First-principles data

1. NpTlCsF$_6$ (P312): r2SCAN+U principal EFG component V$_{zz}$ at the Cs site 3.45 ×10²¹ V/m², asymmetry parameter of the electric field gradient at Cs 0.00, magnitude of e²qQ/h at the Cs site 0.286 MHz, highest zero-field quadrupole resonance frequency of the Cs nuclei 0.061 MHz, principal EFG component V$_{zz}$ at the Tl site 7.51 ×10²¹ V/m², asymmetry parameter of the electric field gradient at Tl 0.00
2. RuK$_4$O$_5$ (C2): DFT (r2SCAN) mean Ru spin magnetic moment including the spin polarization it induces 1.97 μ_B
3. C$_6$H$_{22}$Cl$_4$N$_2$Sn (P$\bar{1}$): r2SCAN+rVV10 E$_{form}$ -0.40 eV/atom
4. Sr$_4$O$_4$Se$_3$ (Pm), H interstitial defect: r2SCAN with HSE06 band edges zero-phonon transition energy for hole capture by the q = 0 defect 2.18 eV, d$_{FC}$ (hole capture, initial charge state 0) 2.07 eV, mean energy of the phonons coupled to hole capture by a centre of charge 0 20 meV, lower-bound estimate of the Huang–Rhys parameter S for hole trapping in charge state 0 101.4, classical nonradiative hole-trapping barrier (defect charge 0 before capture) 0.00 eV
5. wurtzite InP (P63mc): HSE06 + spin-orbit coupling Seebeck coefficient at zero doping and 900 K with 1/τ(E) ∝ DOS(E) -812 μV/K
6. HfTi2Ni2Si3 (Pm), Cu substituting for Ni (5-fold site), 1 in 8: DFT-PBEsol substitutional energy 0.85 eV
7. C$_{16}$H$_{13}$ClO$_2$S (P$\bar{1}$): r2SCAN+rVV10 shifted to the HSE06 gap optical absorption edge at 1 μm⁻¹ (direct transitions only) 3.53 eV, calculated absorption onset energy minus bandgap 0.05 eV, optical absorption edge at 10 μm⁻¹ (direct transitions only) 3.60 eV, absorption coefficient at 589 nm from direct transitions 0.00 per μm, limiting efficiency of a 0.5-micrometre-thick solar cell based on the direct absorption spectrum 1.2 %
8. Y2As (Cmcm): r2SCAN+rVV10 Drude plasma energy ħΩ_p 3.03 eV, root mean square (RMS) electron velocity on the Fermi surface 3.74 ×10⁵ m/s, ρ$_0$ × λ 21.5 ×10⁻¹⁶ Ω m², min. plasma freq. 2.24 eV, largest principal value of ω$_p$ 3.81 eV, product of bulk resistivity and mean free path (ρ$_{0λ}$) along the optimal axis 15.1 ×10⁻¹⁶ Ω m²
9. antiperovskite ZnNi$_3$C: WC density of states N(E) averaged over approximately E$_F$ ± 0.4 eV 0.708 states/eV per atom
10. Sr2Ca3Ir2 (C2/m): DFT (LDA) average volume per atom 26.6 Å^3/atom
11. CrBiO$_4$F (C2/m): DFT (r2SCAN) magnitude of e²qQ/h at the Cr site 8.38 MHz, highest zero-field quadrupole resonance frequency of the Cr nuclei 4.31 MHz, principal EFG component V$_{zz}$ at the F site 8.16 ×10²¹ V/m², asymmetry parameter of the electric field gradient at F 0.32
12. AuRh$_2$Zr (P4/mmm): DFT (r2SCAN) rigidity modulus 98.6 GPa, modulus of elasticity 256 GPa, lateral contraction ratio ν 0.30, calculated density 12.8 g/cm³, hydrostatic bulk modulus 210 GPa, A$_U$ 0.34
13. Sn$_2$Ca$_6$NF (Fm$\bar{3}$m): DFT (r2SCAN) elastic constant C$_{11}$ 102 GPa, elastic constant C$_{12}$ 24.7 GPa, elastic constant C$_{44}$ 45.8 GPa
14. AlCuTeSe (Cc): DFT (r2SCAN) E$_{form}$ -0.57 eV/atom
15. ZrSnTe (I4/mmm): DFT (r2SCAN) dip position in the reflection spectrum 480 nm, reflectance R(λ$_{dip}$) 46 %
16. Yb2Cu(SO4)2(TeO3)2 (P-1): DFT (r2SCAN) μ$_{0M}$ 0.12 T
17. TaInSr$_2$O$_6$ (C2/m), Mg dopant on an In site: hybrid DFT (HSE06) E(2+/+) - E$_{VBM}$ 0.68 eV, E$_{CBM}$ - E(2+/+) 5.05 eV, E(+/-) - E$_{VBM}$ 0.94 eV, E$_{CBM}$ - E(+/-) 4.78 eV
18. Zn$_3$AuAgCu (P2$_1$/m): DFT (r2SCAN) avg. Bader vol. (Cu) 13.6 Å³, avg. Bader vol. (Ag) 16.1 Å³, avg. Bader vol. (Au) 19.0 Å³, avg. Bader vol. (Zn) 13.6 Å³
19. Li3TlTiS4 (P-43m), Tl vacancy, in the growth that favours it most: r2SCAN+rVV10 with HSE06 band edges (remark: further charges may be stable) charge-state -1 formation energy (E$_F$ at the VB maximum) 2.30 eV
20. Ga$_4$NiLa$_2$Ge$_2$ (I4/mmm): DFT-PBEsol density of states N(E) averaged over approximately E$_F$ ± 0.2 eV 0.466 states/eV per atom
21. Cu5Zn (C2/m): DFT (r2SCAN) E$_{form}$ -0.04 eV/atom
22. Ba2MgO3 (C2/c): hybrid DFT (HSE06) calculated min. direct gap 5.08 eV
23. Nb$_2$CTeSe (P3m1): r2SCAN+rVV10 Drude plasma energy ħΩ_p 1.86 eV, root mean square (RMS) electron velocity on the Fermi surface 3.56 ×10⁵ m/s, ρ$_0$ × λ 56.3 ×10⁻¹⁶ Ω m², min. plasma freq. 0.71 eV, largest principal value of ω$_p$ 2.22 eV, product of bulk resistivity and mean free path (ρ$_{0λ}$) along the optimal axis 40.3 ×10⁻¹⁶ Ω m²
24. Zn$_2$CuCdSe$_4$ (I$\bar{4}$2m): PET-OMat-S (machine-learned potential) elastic stiffness c44 23.08 GPa, polycrystalline Poisson's ratio ν (Hill average) 0.364, speed of sound (longitudinal, polycrystalline) 3.777 km s⁻¹, shear sound speed (polycrystalline) 1.746 km s⁻¹, Debye characteristic temperature from elastic data 202.4 K
25. C$_{16}$H$_{20}$FeN$_{14}$S$_2$ (P$\bar{1}$), free holes: r2SCAN + spin-orbit coupling (remark: The holes are so heavy that they may hop rather than move in bands, which the calculation assumes) Seebeck coefficient at 600 K and a carrier concentration of 1e+18 cm⁻³ 786 μV/K, Seebeck coefficient at 600 K and a carrier concentration of 1e+19 cm⁻³ 588 μV/K, Seebeck coefficient at 600 K and a carrier concentration of 1e+20 cm⁻³ 389 μV/K, Seebeck coefficient at 600 K and a carrier concentration of 1e+21 cm⁻³ 189 μV/K
26. interfacial bismuth impurity on silicon lattice sites, Y$_3$Si$_5$(0001) on Si(111), 1.3×10¹⁴ per cm²: hybrid DFT (HSE06) (remark: a lone dopant may differ; an idealized interface; the same calculation in r2SCAN failed its lab check) energy of the substitutional solute deep inside the Si region, relative to the primary interface site 0.79 eV, site energy when replacing a host atom in the third silicon atomic layer, with the main interface site taken as zero 0.76 eV, ΔE vs. main interface site (Si site, atomic layer 1 of Si) 0.00 eV, ΔE (substituting for Si in Y$_3$Si$_5$ atomic layer 2, relative to the main interface site) 0.07 eV, site energy when replacing silicon in the interior of Y$_3$Si$_5$, with the main interface site taken as zero -0.58 eV
27. TiAg$_3$Y$_3$S$_8$ (R$\bar{3}$m): DFT (r2SCAN) magnitude of e²qQ/h at the Ti site 0.340 MHz, highest zero-field quadrupole resonance frequency of the Ti nuclei 0.073 MHz
28. tetragonal KO$_2$: LAK net magnetization 0.33 μB per atom
29. Al$_3$Au$_2$Ca$_2$ (C2/m): DFT (r2SCAN) (remark: metallic, and in good metals electrons carry most of the heat) K/G 1.83, longitudinal speed of sound 4.30 km s⁻¹, shear wave velocity 2.42 km s⁻¹, mean sound speed 2.69 km s⁻¹, Debye temp. 290 K, minimal lattice thermal conductivity (k$_{min}$) 0.67 W/m-K
30. SiC (P3m1), +3% biaxial strain in the (11-20) plane, other dimensions held: GFN1-xTB (tight binding) lowest Γ-point phonon frequency excluding acoustic modes (imaginary reported as negative) 144.7 1/cm
31. RbLiSeO4 (F-43m): hybrid DFT (HSE06) calculated E$_g$^dir 5.950 eV
32. CuPt$_3$ (P4/mmm): DFT (r2SCAN) calculated density 18.73 g/cm³, avg. NN distance r$_{NN}$ 2.668 Å, cell length a 2.747 Å, cell length c 7.622 Å, mean bond length between the Pt site and its 12 nearest neighbours 2.748 Å